Computed values

Mg4CdHgTe6 (P1) was studied in DFT-HSE06, where its computed band gap equals 2.3 eV.